Simulation summary

phonons at Γ and the response to a field (r²SCAN) gives Ag2SiTe3 in Cc (temperature: 600, bands: hse06, carriers: electrons, doping: 19) an ε_s (AMSET input) of 13.1 and an effective polar phonon frequency in energy units of 17 meV.
PBEsol gives Y4PNS2 in P2/m a K_0 of 108 GPa.
PBEsol predicts that the (001) surface of Zn3In in Cmcm (8.4 Å film) has a surface energy of 0.75 J m⁻².
r²SCAN with HSE06 band edges gives a hydrogen interstitial in CaSc2S4 in Pnma a charge-state transition level (1+/1-) referenced to the VBM of 1.79 eV and a charge-state transition level (1+/1-) under the CBM of 0.48 eV.
r2SCAN gives RhInSb in F-43m a spectral reflectance R(λ) at 450 nm of 55 %, a spectral reflectance R(λ) at 550 nm of 50 %, a spectral reflectance R(λ) at 633 nm of 48 % and a spectral reflectance R(λ) at 650 nm of 47 %.
r²SCAN with spin–orbit coupling predicts that P2TeS6 in R3 has a valence-band spin splitting of 7 meV and a conduction-band spin splitting of 280 meV.
PBEsol gives Fe3PdPt3Ni2 in Cm a V/N of 12.9 A^3/atom.
r²SCAN+rVV10 with HSE06 band edges gives mercury-site lanthanum in MgHg2Se3 in Imm2 (in the growth regime where the defect forms most readily) a defect formation energy with E_F halfway between the VBM and CBM of 0.97 eV.